DFT results

Within SevenNet-0 (machine-learned potential), CsSc2F7 [Cmmm] is found to have a mean atomic volume of 15.5 Å3/atom. CsCeNiS3 [Cmcm] was studied in r2SCAN+rVV10, where its mean atomic volume equals 26.2 Å3/atom.